AuSn with Pb on 2 of 10 Sn sites by r2SCAN -> volume change on formation from the elements 2.43 %, formation enthalpy -0.176 eV/atom, reaction energy for formation from competing phases -0.0072 eV/atom
PdAl₂ alloyed with Sn at 6 of 14 Al positions by r2SCAN -> volume change on formation from the elements 1.29 %, formation enthalpy -0.550 eV/atom, reaction energy for formation from competing phases 0.087 eV/atom
Pd3Sn with Au on 3 of 15 Pd sites by r2SCAN -> volume change on formation from the elements -10.8 %, formation enthalpy -0.450 eV/atom, reaction energy for formation from competing phases 0.027 eV/atom
PtSb by r2SCAN -> volume change on formation from the elements -10.86 %, formation enthalpy -82.82 kJ/mol, reaction energy for formation from competing phases 1.34 kJ/mol, Young's modulus 93.800 GPa, bulk modulus B 137.1 GPa, rigidity modulus 33.8 GPa
solid Co₃Sn₂ by r2SCAN -> volume change on formation from the elements -12.1 %, formation enthalpy 13.95 kJ/mol, reaction energy for formation from competing phases 18.5 kJ/mol
NiBi3 with Au on 4 of 8 Ni sites and Ga on 12 of 24 Bi sites by r2SCAN (remark: it fails the test of stability) -> volume change on formation from the elements -1.81 %, formation enthalpy -0.00450 eV/atom, reaction energy for formation from competing phases 0.20 eV/atom
Cu₅Sn₄ alloyed with Au at 3 of 15 Cu positions by r2SCAN -> volume change on formation from the elements -4.59 %, formation enthalpy -0.0599 eV/atom, reaction energy for formation from competing phases 0.021 eV/atom
NiSb2 by r2SCAN -> volume change on formation from the elements -14.0 %, formation enthalpy -56.4 kJ/mol, reaction energy for formation from competing phases -6.6 kJ/mol, Young's modulus 124 GPa, bulk modulus B 96 GPa, rigidity modulus 48 GPa
solid Cu₉In₄ by r2SCAN -> volume change on formation from the elements -9.65 %, formation enthalpy -28.5 kJ/mol, reaction energy for formation from competing phases 18 kJ/mol, Young's modulus 141 GPa, bulk modulus B 120 GPa, rigidity modulus 54 GPa
Cu₅Zn₈ alloyed with Pd at 2 of 10 Cu positions by r2SCAN -> volume change on formation from the elements -3.06 %, formation enthalpy -0.184 eV/atom, reaction energy for formation from competing phases 0.0079 eV/atom
Ag₉In₄ alloyed with Al at 6 of 16 In positions by r2SCAN -> volume change on formation from the elements -4.51 %, formation enthalpy -0.0514 eV/atom, reaction energy for formation from competing phases -0.010 eV/atom
solid Au₃In₂ by r2SCAN -> volume change on formation from the elements 0.810 %, formation enthalpy -104.0 kJ/mol, reaction energy for formation from competing phases -3.55 kJ/mol
AuSn with Co on 1 of 10 Au sites and Zn on 2 of 10 Sn sites by r2SCAN -> volume change on formation from the elements 1.42 %, formation enthalpy -0.1606 eV/atom, reaction energy for formation from competing phases 0.0249 eV/atom
AgIn₂ with gold occupying 3 out of 8 silver sites and lead occupying 3 out of 16 indium sites by r2SCAN (remark: it fails the test of stability) -> volume change on formation from the elements -3.44 %, formation enthalpy -0.0825 eV/atom, reaction energy for formation from competing phases 0.0578 eV/atom
Au₅Sn with copper occupying 8 out of 20 gold sites and zinc occupying 1 out of 4 tin sites by r2SCAN -> volume change on formation from the elements -3.42 %, formation enthalpy -0.0455 eV/atom, reaction energy for formation from competing phases 0.0579 eV/atom
solid Ag₉In₄ by r2SCAN -> volume change on formation from the elements -6.21 %, formation enthalpy -70.3 kJ/mol, reaction energy for formation from competing phases -18 kJ/mol, Young's modulus 99.8 GPa, bulk modulus B 88 GPa, rigidity modulus 38 GPa
Ag9In4 with Bi on 2 of 16 In sites by r2SCAN -> volume change on formation from the elements -5.92 %, formation enthalpy -0.0301 eV/atom, reaction energy for formation from competing phases 0.019 eV/atom
Ni₃Sb with silver occupying 5 out of 18 nickel sites and gallium occupying 3 out of 6 antimony sites by r2SCAN (remark: it fails the test of stability) -> volume change on formation from the elements -14.6 %, formation enthalpy -0.0158 eV/atom, reaction energy for formation from competing phases 0.19 eV/atom
Au₃In₂ with palladium occupying 3 out of 12 gold sites and antimony occupying 2 out of 8 indium sites by r2SCAN -> volume change on formation from the elements -2.04 %, formation enthalpy -0.262 eV/atom, reaction energy for formation from competing phases 0.021 eV/atom
Cu2Al3 with Sn on 5 of 12 Al sites by r2SCAN (remark: it fails the test of stability) -> volume change on formation from the elements 1.91 %, formation enthalpy -0.0122 eV/atom, reaction energy for formation from competing phases 0.17 eV/atom
solid PdBi by r2SCAN -> volume change on formation from the elements -12.57 %, formation enthalpy -58.98 kJ/mol, reaction energy for formation from competing phases -14.74 kJ/mol, Young's modulus 72.000 GPa, bulk modulus B 99.2 GPa, rigidity modulus 26.1 GPa
AuGa₂ alloyed with Pd at 3 of 7 Au positions by r2SCAN -> volume change on formation from the elements -0.335 %, formation enthalpy -0.323 eV/atom, reaction energy for formation from competing phases 0.0036 eV/atom
Cu₆Sn₅ alloyed with Ag at 4 of 12 Cu positions by r2SCAN -> volume change on formation from the elements -3.19 %, formation enthalpy -0.0012 eV/atom, reaction energy for formation from competing phases 0.0397 eV/atom
Ni₃In₇ alloyed with Pd at 1 of 6 Ni positions by r2SCAN -> volume change on formation from the elements -9.50 %, formation enthalpy -0.228 eV/atom, reaction energy for formation from competing phases 0.0018 eV/atom
Cu₁₀Sn₃ with gold occupying 2 out of 20 copper sites and antimony occupying 1 out of 6 tin sites by r2SCAN -> volume change on formation from the elements -8.51 %, formation enthalpy 0.0108 eV/atom, reaction energy for formation from competing phases 0.0543 eV/atom
AuSn₄ with iron occupying 1 out of 4 gold sites and lead occupying 2 out of 16 tin sites by r2SCAN -> volume change on formation from the elements -0.898 %, formation enthalpy -0.0289 eV/atom, reaction energy for formation from competing phases 0.048 eV/atom
Cu₅Sn₄ with gold occupying 7 out of 15 copper sites and zinc occupying 5 out of 12 tin sites by r2SCAN -> volume change on formation from the elements 0.536 %, formation enthalpy -0.114 eV/atom, reaction energy for formation from competing phases 0.026 eV/atom
Ni₂In₃ alloyed with Zn at 1 of 8 Ni positions by r2SCAN -> volume change on formation from the elements -10.8 %, formation enthalpy -0.186 eV/atom, reaction energy for formation from competing phases 0.020 eV/atom
Pd5Ga3 by r2SCAN -> volume change on formation from the elements -11.90 %, formation enthalpy -496.72 kJ/mol, reaction energy for formation from competing phases 10.24 kJ/mol, Young's modulus 118.700 GPa, bulk modulus B 162.0 GPa, rigidity modulus 43.1 GPa
Cu₅Sn₄ alloyed with Pd at 3 of 15 Cu positions by r2SCAN -> volume change on formation from the elements -6.62 %, formation enthalpy -0.158 eV/atom, reaction energy for formation from competing phases 0.0056 eV/atom
Ni₃In₇ with platinum occupying 1 out of 6 nickel sites and bismuth occupying 3 out of 14 indium sites by r2SCAN (remark: it fails the test of stability) -> volume change on formation from the elements -11.33 %, formation enthalpy -0.1394 eV/atom, reaction energy for formation from competing phases 0.0958 eV/atom
Pt₂Ga₃ with gold occupying 4 out of 8 platinum sites and tin occupying 1 out of 12 gallium sites by r2SCAN (remark: it fails the test of stability) -> volume change on formation from the elements -2.02 %, formation enthalpy -0.402 eV/atom, reaction energy for formation from competing phases 0.060 eV/atom